Computed values

Formula  Method  Remark  Electron injection barrier [eV]  Hole injection barrier [eV]
Nb₃Sn on top of CdS(101̄0)  r²SCAN with HSE06 band edges  this method failed its lab check  0.36  1.81